DFT-r2SCAN run on IrMg3 in P63/mmc, No. 194 finished: dNN(Mg–Ir) = 2.63 angstrom
DFT-r2SCAN run on Mg2Pt4Cu3 in C2/m finished: NN Cu–Cu separation = 2.52 angstrom, dNN(Pt–Cu) = 2.64 angstrom, dNN(Mg–Pt) = 2.69 angstrom
DFT-r2SCAN run on La3Ge4 in Immm, No. 71 finished: NN Ge–Ge separation = 2.50 angstrom, dNN(La–Ge) = 3.15 angstrom
DFT-r2SCAN run on La6CoIrAu2 in P21/c finished: dNN(La–Co) = 2.67 angstrom, dNN(La–Ir) = 2.83 angstrom, dNN(La–Au) = 3.12 angstrom
r2SCAN+U run on CaCuCmO3Cl in P4/nmm, No. 129 finished: dNN(Cu–O) = 1.95 angstrom, closest curium–oxygen separation = 2.31 angstrom, dNN(Ca–O) = 2.46 angstrom, dNN(Cu–Cl) = 2.70 angstrom
DFT-r2SCAN run on InYNa2O4 in P2/m, No. 10 finished: dNN(In–O) = 2.23 angstrom, dNN(Y–O) = 2.26 angstrom, dNN(Na–O) = 2.43 angstrom
DFT-r2SCAN run on Ag5Ga3 in Immm finished: dNN(Ag–Ga) = 2.69 angstrom
DFT-r2SCAN run on NbTiLaO6 in C2, No. 5 finished: dNN(Ti–O) = 1.87 angstrom, dNN(Nb–O) = 1.91 angstrom, dNN(La–O) = 2.42 angstrom
DFT-r2SCAN run on Ti4CuN2S in P-6m2, No. 187 finished: dNN(Ti–N) = 2.08 angstrom, dNN(Ti–S) = 2.46 angstrom, dNN(Cu–Ti) = 2.69 angstrom
DFT-r2SCAN run on Au4CuPd in C2/m, No. 12 finished: dNN(Cu–Au) = 2.74 angstrom, dNN(Pd–Au) = 2.74 angstrom
DFT-r2SCAN run on GaAl2 in Pnma finished: dNN(Ga–Al) = 2.80 angstrom
r2SCAN+rVV10 run on C13H11Br2NO3S2 in P-1, No. 2 finished: dNN(C–S) = 1.64 angstrom, dNN(C–Br) = 1.89 angstrom
r2SCAN+rVV10 run on C15H12O5 in P-1, No. 2 finished: dNN(H–O) = 0.99 angstrom, dNN(C–H) = 1.08 angstrom, dNN(C–O) = 1.25 angstrom, NN C–C separation = 1.38 angstrom
DFT-r2SCAN run on PdGd2BaO5 in P4/mbm, No. 127 finished: dNN(Pd–O) = 2.00 angstrom, dNN(Gd–O) = 2.25 angstrom, dNN(Ba–O) = 2.94 angstrom
r2SCAN+rVV10 run on MoS2 in P-6m2 finished: dNN(Mo–S) = 2.40 angstrom
DFT-r2SCAN run on Mg16AgAl12 in Cm finished: NN Al–Al separation = 2.66 angstrom, dNN(Ag–Al) = 2.71 angstrom, dNN(Mg–Al) = 2.84 angstrom, NN Mg–Mg separation = 3.01 angstrom